Computed values

Crystal	Space group	Theory	Remark	Result	experiment
triclinic C$_{15}$H$_{12}$AuNO$_{2}$	P-1	r²SCAN+rVV10	-	hull distance 263 meV per atom; atomization energy per atom 5.14 eV per atom; mass per unit volume 2.29 g/cm^3; formation energy per atom including spin-orbit coupling -0.045 eV per atom	-
monoclinic Sb$_{2}$O$_{2}$S	P2$_{1}$/m	r²SCAN+rVV10	-	hull distance 117 meV per atom; atomization energy per atom 3.83 eV per atom; mass per unit volume 4.82 g/cm^3; formation energy per atom including spin-orbit coupling -0.945 eV per atom	-
oldhamite (calcium sulfide)	-	r²SCAN	-	hull distance 0.0 meV per atom; atomization energy per atom 4.98 eV per atom; mass per unit volume 2.59 g/cm^3	cohesive energy = 222 kcal/mol (six-coordinate structure), density = 2.58 g/cm³ (oldhamite, specific gravity)
rhombohedral AgIn$_{2}$S$_{3}$Cl	R-3m	r²SCAN	-	hull distance 0.0 meV per atom; atomization energy per atom 3.34 eV per atom; mass per unit volume 4.77 g/cm^3	-
NiSb2F8	C2/c	r²SCAN+U	-	hull distance 62 meV per atom; mass per unit volume 3.98 g/cm^3; formation energy per atom including spin-orbit coupling -2.376 eV per atom	-
orthorhombic Bi$_{2}$TiO$_{5}$	Pnma	r²SCAN	-	hull distance 37 meV per atom; atomization energy per atom 4.98 eV per atom; mass per unit volume 7.41 g/cm^3; formation energy per atom including spin-orbit coupling -1.923 eV per atom	-
rhombohedral ordered Sr$_{0.625}$Ca$_{0.375}$Te	R-3m	r²SCAN+rVV10	-	hull distance 9 meV per atom; atomization energy per atom 4.26 eV per atom; mass per unit volume 4.67 g/cm^3; formation energy per atom including spin-orbit coupling -1.980 eV per atom	-
monoclinic RbAuUSe$_{2}$S	C2/m	r²SCAN+rVV10	-	hull distance 6 meV per atom; atomization energy per atom 4.46 eV per atom; mass per unit volume 7.19 g/cm^3; formation energy per atom including spin-orbit coupling -1.270 eV per atom	-
cubic LiScCoSb	F-43m	r²SCAN	-	hull distance 145 meV per atom; atomization energy per atom 3.76 eV per atom; mass per unit volume 6.44 g/cm^3; formation energy per atom including spin-orbit coupling -0.543 eV per atom	-
monoclinic CrI$_{2}$·2H$_{2}$O	C2/m	r²SCAN+U+rVV10	-	hull distance 12 meV per atom; mass per unit volume 3.73 g/cm^3; formation energy per atom including spin-orbit coupling -0.927 eV per atom	-
orthorhombic Sr$_{2}$VN$_{3}$	Cmce	r²SCAN	-	hull distance 0.0 meV per atom; atomization energy per atom 5.13 eV per atom; mass per unit volume 4.62 g/cm^3	-
hexagonal Sm$_{3}$CoAlS$_{7}$	P6$_{3}$	r²SCAN	4f levels left out	hull distance 16 meV per atom; mass per unit volume 4.96 g/cm^3; non-4f contribution to the total magnetic moment 0.00 μB per formula unit	-
RbAm2SbS8	Cm	r²SCAN+rVV10	One compound that might be among its lowest competing phases, Am6Sb6S17 (structure by analogy, space group P2_12_12_1, with 116 atoms in its primitive cell), went uncalculated, so the energy above the hull may be too low	hull distance 58 meV per atom	-
triclinic Eu$_{2}$(C$_{2}$O$_{4}$)(HPO$_{3}$)$_{2}$·4H$_{2}$O	P-1	r²SCAN	-	hull distance 108 meV per atom; atomization energy per atom 4.66 eV per atom; mass per unit volume 3.20 g/cm^3	-
orthorhombic YCu$_{5}$S$_{4}$	Immm	r²SCAN	-	hull distance 95 meV per atom; atomization energy per atom 4.22 eV per atom; mass per unit volume 5.41 g/cm^3	-
monoclinic Ca$_{3}$CoO$_{6}$	C2	r²SCAN+U	-	hull distance 168 meV per atom; mass per unit volume 3.64 g/cm^3	-
orthorhombic DyHoMgS$_{4}$	Imma	r²SCAN	4f levels left out	hull distance 8 meV per atom; mass per unit volume 4.65 g/cm^3	-
trigonal RbYHgI$_{6}$	P312	r²SCAN+rVV10	-	hull distance 60 meV per atom; atomization energy per atom 2.79 eV per atom; mass per unit volume 4.66 g/cm^3; formation energy per atom including spin-orbit coupling -1.149 eV per atom	-
triclinic C$_{13}$H$_{18}$BrNO$_{2}$	P-1	r²SCAN+rVV10	-	hull distance 159 meV per atom; atomization energy per atom 4.63 eV per atom; mass per unit volume 1.59 g/cm^3	-
monoclinic KNaBeI$_{4}$	P2$_{1}$/m	r²SCAN+rVV10	-	hull distance 15 meV per atom; atomization energy per atom 2.85 eV per atom; mass per unit volume 3.86 g/cm^3; formation energy per atom including spin-orbit coupling -1.158 eV per atom	-
C13H14Cl2F6N3P	P-1	r²SCAN+rVV10	-	hull distance 230 meV per atom; atomization energy per atom 4.67 eV per atom; mass per unit volume 1.81 g/cm^3	-
monoclinic TlAgFe$_{2}$I$_{8}$	C2/m	r²SCAN+U+rVV10	-	hull distance 82 meV per atom; mass per unit volume 5.02 g/cm^3; formation energy per atom including spin-orbit coupling -0.283 eV per atom	-
monoclinic ordered NbIrGe$_{0.5}$Si$_{0.5}$	Pm	r²SCAN	-	hull distance 45 meV per atom; atomization energy per atom 6.73 eV per atom; mass per unit volume 10.56 g/cm^3; formation energy per atom including spin-orbit coupling -0.782 eV per atom	-
hexagonal lanthanum scandate (LaScO$_{3}$)	P6$_{3}$/mmc	r²SCAN	-	hull distance 105 meV per atom; atomization energy per atom 7.02 eV per atom; mass per unit volume 5.11 g/cm^3	LaScO3 (perovskite, Pnma): density = 5.786 g/cm³ (from unit-cell volume)